formula & space group & functional & remark & result \\
\hline
strontium zirconium trioxide & No. 38 & MACE-MPA-0 (machine-learned potential) & - & unit cell volume (Z = 2) 148.8 Å³; volume per atom 14.88 Å³ \\
Ba1 O6 Po1 Ra2 & No. 148 & DFT-HSE06 & - & conventional cell volume (hexagonal axes) 555.3 Å³; number of atoms in the cell 30 \\
Sc2Mn3Be & Pmma & DFT-r2SCAN & - & unit-cell volume 190.9 Å³; number of atoms in the cell 12 \\
Ge3 Sn1 & No. 115 & GFN1-xTB (tight binding) & - & conventional cell volume (4 atoms) 104.3 Å³ \\
Ni-Cu-Al compound NiCuAl & No. 216 & PET-OMat-S (machine-learned potential) & - & cell volume V (12 atoms) 172.0 Å³; volume per atom 14.34 Å³ \\
LaYNi2S6 & P4/mmm & DFT-PBE & - & cell volume 183.9 Å³; number of formula units Z 1 \\
lead(II) titanate & No. 38 & PBEsol+U & - & conventional cell volume (10 atoms) 123.4 Å³; volume per atom 12.34 Å³ \\
C1 S1 Se1 Ta2 & No. 150 & optB88-vdW & - & unit-cell volume 1208 Å³; number of atoms in the cell 70 \\
hafnium arsenide (Hf₅As₄) & No. 87 & BEEF-vdW & - & volume of the unit cell (18 atoms) 406.5 Å³ \\
C15H18N2O & P1 & r2SCAN+rVV10 & - & conventional cell volume 625.0 Å³; number of formula units Z 2 \\
BaMgAgGe2 & I-4m2 & PET-OMAD-S (machine-learned potential) & - & volume of the conventional unit cell (10 atoms) 228.9 Å³ \\
Cd3 S2 Te4 Zn3 & No. 156 & DFT-HSE06 & - & volume of the unit cell (12 atoms) 346.2 Å³; volume per atom 28.85 Å³ \\
Ge2 La1 Nd3 S2 & No. 139 & r2SCAN+rVV10 & - & volume of the conventional unit cell 420.6 Å³; number of atoms in the cell 16 \\
Ca12Ga8Al3Si12AsN36 & P1 & DFT-r2SCAN & - & unit cell volume 864.0 Å³; number of formula units Z 1 \\
Ti-Co-Al compound TiCo₂Al & No. 123 & DFT-PBEsol & - & unit cell volume 47.82 Å³; number of atoms in the cell 4 \\
I2 O15 Sb2 Te1 & No. 161 & r2SCAN+rVV10 & - & volume of the unit cell (hexagonal axes, Z = 6) 1373 Å³; volume per atom 11.44 Å³ \\
Nb-W-Mo compound NbW₅Mo₄ & No. 123 & DFT-r2SCAN & - & cell volume (Z = 1) 159.7 Å³ \\
lanthanum sodium oxide (LaNaO₂) & No. 166 & PET-OMAD-S (machine-learned potential) & - & volume of the conventional unit cell (hexagonal axes, 12 atoms) 237.7 Å³ \\
Pb3 S3 Se2 Zn2 & No. 166 & DFT-PBEsol & - & cell volume (hexagonal axes) 673.6 Å³; number of formula units Z 3 \\
barium europium zinc oxide (BaEu₂ZnO₅) & No. 62 & r2SCAN0 & - & unit-cell volume 513.7 Å³; number of atoms in the cell 36; volume per atom 14.27 Å³ \\
KBeInF4 & P21/m & r2SCAN+rVV10 & - & unit cell volume 212.4 Å³; number of atoms in the cell 14; volume per atom 15.17 Å³ \\
Li2TcBr6 & R-3 & r2SCAN+rVV10 & - & unit cell volume (hexagonal axes, 27 atoms) 679.9 Å³; volume per atom 25.18 Å³ \\
lithium nickel fluoride (Li₃NiF₆) & No. 1 & r2SCAN+U & - & volume of the conventional unit cell (10 atoms) 94.80 Å³ \\
As1 In4 Sb3 & No. 215 & DFT-PBE & - & cell volume (8 atoms) 281.0 Å³; volume per atom 35.12 Å³ \\
α-niobium(IV) oxide & - & DFT-HSE06 & - & conventional cell volume 1116 Å³; number of formula units Z 32; volume per atom 11.63 Å³ \\
PbGeN6Br2 & Pm & DFT-HSE06 & doubtful: it relaxed to a cell whose proportions differ from the given one's by over 8% & conventional cell volume (10 atoms) 193.8 Å³; volume per atom 19.38 Å³ \\
lead disulfide & No. 140 & PET-MAD-S 1.6 (machine-learned potential) & - & volume of the unit cell 287.7 Å³; number of formula units Z 4 \\
B6 O11 Sr2 & No. 1 & DFT-PBE & - & unit cell volume 221.5 Å³; number of formula units Z 1 \\
Ba1 I1 In1 O2 & No. 63 & PBE+D4 & - & cell volume V (Z = 4) 521.2 Å³ \\
Y2TiMoCSi2 & Cm & DFT-HSE06 & - & cell volume 248.0 Å³; number of atoms in the cell 14 \\
Ru-In compound RuIn₃ & No. 136 & DFT-PBEsol & - & unit cell volume 353.1 Å³; number of formula units Z 4 \\
U3Si2C2 & I4/mmm & DFT-r2SCAN & - & unit cell volume 238.8 Å³; number of formula units Z 2 \\